Calculated properties

formula & space group & theory & result \\
\hline
B2 WMo & Pm-3m, cubic & r²SCAN & mean phonon frequency (W) 148 cm-1; mean phonon frequency (Mo) 218 cm-1 \\
monoclinic Cu2CdGeTe3Se & Cm, monoclinic & r2SCAN+rVV10 & mean phonon frequency (Cu) 125 cm-1; mean phonon frequency (Cd) 95 cm-1; mean phonon frequency (Ge) 179 cm-1; mean phonon frequency (Te) 116 cm-1; mean phonon frequency (Se) 152 cm-1 \\